crystal & space group & method & result \\
\hline
monoclinic cesium scandium plutonium selenide Cs3ScPu2Se6 & C2/m & r2SCAN+rVV10 & unsigned on-site spin magnetic moment (Pu, w/ SOC) 4.64 μB; total spin moment (SOC included) 9.70 μB per formula unit \\
HfV2Pd9 & P4/mmm & r2SCAN & unsigned on-site spin magnetic moment (V, w/ SOC) 1.87 μB \\
AgPuCl6 & R-3 & r2SCAN+U & unsigned on-site spin magnetic moment (Pu, w/ SOC) 3.28 μB \\
SrIrO4 & C2/c & r2SCAN & unsigned on-site spin magnetic moment (Ir, w/ SOC) 0.85 μB \\
monoclinic plutonium chloride Pu2Cl5 & C2/c & r2SCAN+rVV10 & unsigned on-site spin magnetic moment (Pu, w/ SOC) 4.95 μB; total spin moment (SOC included) 10.71 μB per formula unit \\
orthorhombic intermetallic Fe2PdPt3 & Fddd & r2SCAN & unsigned on-site spin magnetic moment (Fe, w/ SOC) 3.38 μB; unsigned on-site spin magnetic moment (Pd, w/ SOC) 0.22 μB; unsigned on-site spin magnetic moment (Pt, w/ SOC) 0.36 μB; total spin moment (SOC included) 7.75 μB per formula unit \\
trigonal sodium cadmium neptunium bromide NaCdNpBr6 & P-31c & r2SCAN+U & unsigned on-site spin magnetic moment (Np, w/ SOC) 3.65 μB; total spin moment (SOC included) 3.88 μB per formula unit \\
cubic As1 Cr1 Te1 & P213 & r2SCAN & unsigned on-site spin magnetic moment (Cr, w/ SOC) 3.00 μB; unsigned on-site spin magnetic moment (As, w/ SOC) 0.16 μB; total spin moment (SOC included) 3.00 μB per formula unit \\
ZrFePt2 & I4/mmm & r2SCAN & unsigned on-site spin magnetic moment (Zr, w/ SOC) 0.21 μB; unsigned on-site spin magnetic moment (Fe, w/ SOC) 2.99 μB; total spin moment (SOC included) 2.76 μB per formula unit \\
hexagonal uranium tantalum boride UTaB4 & P6/mmm & r2SCAN & unsigned on-site spin magnetic moment (U, w/ SOC) 0.84 μB \\
hexagonal intermetallic ZrMn6AlSn5 & P-6m2 & r2SCAN & unsigned on-site spin magnetic moment (Mn, w/ SOC) 3.49 μB \\
Cm2SeS & R-3m & r2SCAN & magnitude of the Cm spin magnetic moment with spin-orbit coupling 6.51 μB \\
Ta4MoCr & P4/mmm & r2SCAN & unsigned on-site spin magnetic moment (Cr, w/ SOC) 0.74 μB \\
Co3Ni2Ir3 & C2/m & r2SCAN & unsigned on-site spin magnetic moment (Co, w/ SOC) 2.01 μB; unsigned on-site spin magnetic moment (Ni, w/ SOC) 0.86 μB; unsigned on-site spin magnetic moment (Ir, w/ SOC) 0.60 μB; total spin moment (SOC included) 9.10 μB per formula unit \\
SrBeNpN3 & P21/m & r2SCAN & unsigned on-site spin magnetic moment (Np, w/ SOC) 1.63 μB \\
CdMn2I6 & C2/m & r2SCAN+U+rVV10 & unsigned on-site spin magnetic moment (Mn, w/ SOC) 4.51 μB \\
K2Ce2PuS6 & C2/m & r2SCAN+rVV10 & unsigned on-site spin magnetic moment (Ce, w/ SOC) 0.67 μB; unsigned on-site spin magnetic moment (Pu, w/ SOC) 4.33 μB; total spin moment (SOC included) 5.81 μB per formula unit \\
monoclinic thallium strontium iron chloride TlSrFe2Cl8 & C2/m & r2SCAN+U+rVV10 & unsigned on-site spin magnetic moment (Fe, w/ SOC) 3.71 μB; total spin moment (SOC included) 9.00 μB per formula unit \\
CsTlPuO4 & Imma & r2SCAN+U & unsigned on-site spin magnetic moment (Pu, w/ SOC) 1.78 μB \\
monoclinic intermetallic Mn2RhIr6 & C2/m & r2SCAN & unsigned on-site spin magnetic moment (Mn, w/ SOC) 3.54 μB \\
rhombohedral thallium bismuth cobalt chloride TlBiCo2Cl8 & R-3 & r2SCAN+U+rVV10 & unsigned on-site spin magnetic moment (Co, w/ SOC) 2.55 μB \\
rhombohedral francium cadmium nickel fluoride Fr4CdNi3F12 & R-3m & r2SCAN+U & unsigned on-site spin magnetic moment (Ni, w/ SOC) 1.74 μB \\
trigonal cadmium indium neptunium bromide CdInNpBr6 & P-31c & r2SCAN+U & unsigned on-site spin magnetic moment (Np, w/ SOC) 3.65 μB; total spin moment (SOC included) 3.88 μB per formula unit \\
WO2F & C2/c & r2SCAN+U & unsigned on-site spin magnetic moment (W, w/ SOC) 0.44 μB \\